DFT results

* I7 Ta3 Te1 (#186): r2SCAN+rVV10 electron mass (in the ab plane) 2.1 m_e, electron mass (along c) 0.68 m_e
* Al1 At4 Cu1 (#82): r2SCAN+rVV10 electron mass (in the ab plane) 0.21 m_e, electron mass (along c) 0.24 m_e
* S3 Sn1 Sr2 (#71): r2SCAN+rVV10 electron mass (along b) 0.079 m_e, electron mass (along a) 1.8 m_e, electron mass (along c) 6.6 m_e
* Dy1 K1 O12 P4 (#15): r2SCAN electron mass (along b) 0.50 m_e, electron mass (at 17° from a) 0.52 m_e, electron mass (at 17° from the normal to the ab plane) 0.56 m_e
* Br9 K1 Mn3 Rb2 (#166): r2SCAN+U+rVV10 electron mass (in the ab plane) 0.95 m_e, electron mass (along c) 28 m_e
* Na3Tl(NO3)4 (R32): r2SCAN electron mass (in the ab plane) 4.9 m_e, electron mass (along c) 13 m_e
* PbCPH6Cl3 (#6): r2SCAN+rVV10 electron mass (along b) 0.16 m_e, electron mass (along a) 1.0 m_e, electron mass (normal to the ab plane) 1.1 m_e
* Cl2 Cr1 F1 In1 (#123): r2SCAN+U electron mass (in the ab plane) 0.55 m_e, electron mass (along c) 7.5 m_e
* BaSrMgTe3 (Pnma): r2SCAN+rVV10 electron mass (along b) 0.28 m_e, electron mass (along a) 0.44 m_e, electron mass (along c) 0.67 m_e
* La2 O6 Sn1 Sr1 (#146): r2SCAN electron mass (in the ab plane) 0.66 m_e, electron mass (along c) 0.49 m_e
* C6H4N2Se (#14): r2SCAN+rVV10 electron mass (along b) 1.7 m_e, electron mass (at 3° from c) 5.4 m_e, electron mass (at 3° from the normal to the bc plane) 19 m_e
* Co1 F3 O1 (#12): r2SCAN+U+rVV10 electron mass (along b) 38 m_e
* Cl8 Fe2 Li1 Tl1 (#12): r2SCAN+U+rVV10 electron mass (at 5° from a) 33 m_e, electron mass (along b) 41 m_e
* ScPoI (Pmmn): r2SCAN+rVV10 electron mass (along b) 0.55 m_e, electron mass (along a) 0.74 m_e, electron mass (along c) 2.0 m_e
* Cl1 K3 O1 (#62): r2SCAN+rVV10 electron mass (along a) 0.43 m_e, electron mass (along b) 0.45 m_e, electron mass (along c) 0.45 m_e
* P2 S7 Zn2 (#5): r2SCAN electron mass (at 3° from [101]) 0.72 m_e, electron mass (along b) 1.1 m_e, electron mass (at 18° from [10−1]) 1.6 m_e
* K2 Na2 O13 Sm4 Ta2 (#15): r2SCAN electron mass (at 16° from the normal to the ab plane) 0.57 m_e, electron mass (along b) 0.62 m_e, electron mass (at 16° from a) 0.99 m_e
* Cl5 F1 Rb2 Ru1 (#107): r2SCAN+rVV10 electron mass (in the ab plane) 38 m_e
* H1 Na1 S3 (#4): r2SCAN electron mass (along [101]) 0.33 m_e, electron mass (along b) 3.0 m_e, electron mass (along [10−1]) 4.0 m_e
* KLiUTe3 (Cmcm): r2SCAN+rVV10 electron mass (along c) 3.6 m_e, electron mass (along a) 7.7 m_e, electron mass (along b) 11 m_e
* Cl2 Gd2 Si1 (#164): r2SCAN+rVV10 electron mass (in the ab plane) 0.25 m_e, electron mass (along c) 1.1 m_e
* C6H6Br2 (#154): r2SCAN+rVV10 electron mass (along c) 0.82 m_e
* SrNbO2N (I4/mcm): r2SCAN electron mass (in the ab plane) 0.40 m_e, electron mass (along c) 0.90 m_e
* C18H14F4N2O2 (P-1): r2SCAN+rVV10 electron mass (at 29° from a) 5.1 m_e, electron mass (along [1−11]) 8.8 m_e, electron mass (at 17° from [1−1−1]) 27 m_e